Computed values

Calculations on Lu2GeWO8 in I-4 with HSE06 hybrid DFT yield a volume of the unit cell (24 atoms) of 276.5 Å³.
Calculations on C$_{18}$H$_{20}$N$_6$O$_{10}$ in C2 with r²SCAN+rVV10 yield a volume of the unit cell (108 atoms) of 983.9 Å³.
With MACE-MPA-0 (machine-learned potential), we obtain for Ga$_2$GeO$_5$ in C2/c a volume of the unit cell (Z = 12) of 1098 Å³.
Calculations on thorium rhodium boride (ThRh$_3$B) in Pm$\bar{3}$m with r2SCAN meta-GGA yield a volume of the unit cell (Z = 1) of 76.85 Å³ and a volume per atom of 15.37 Å³.